First-principles data

When monoclinic PdTe$_5$ in C2/m is calculated with PBEsol, the average distance from the Te site to the atoms in its nearest-neighbour shell is 2.921 Å.